r2SCAN with HSE06 band edges predicts that Sb_Ge in LiNbO3-type ZnGeO3 (R3c, #161) (under the most favorable growth conditions for the defect) has a defect formation energy ΔHD,q (q = +1, EF = EV) of -2.57 eV and a defect formation energy ΔHD,q (q = 0, EF = EV) of 1.09 eV.
r2SCAN with HSE06 band edges gives V_O in Mg2GeO4 (Pnma, #62) (position 8d, fractional coordinates 0.16, 0.52, 0.27, growth limit with the lowest E_form for this defect) (remark: further charges may be stable) a defect formation energy ΔHD,q (q = +2, EF = EV) of -3.51 eV, a defect formation energy ΔHD,q (q = +1, EF = EV) of -0.95 eV and a defect formation energy ΔHD,q (q = 0, EF = EV) of 1.49 eV.